orthorhombic zirconium tritelluride in Cmcm by HSE06 → calculated band gap with spin-orbit coupling 0.00 eV [measured: ZrTe3 (monoclinic, P21/m): band gap = 0 eV (a metal, no gap)]
Sc2GeSiO7 in C2/m, random alloy by HSE06 → calculated band gap with spin-orbit coupling 6.43 eV, calculated least direct gap 6.62 eV, calculated gap bowing 0.12 eV